Simulation summary

TbIrSi3 (space group I4mm) by r2SCAN -> ρ × λ (worst axis) 20.7 ×10⁻¹⁶ Ω m²
CaLaIrCu intermetallic (space group Amm2) by r2SCAN -> ρ × λ (worst axis) 33.0 ×10⁻¹⁶ Ω m²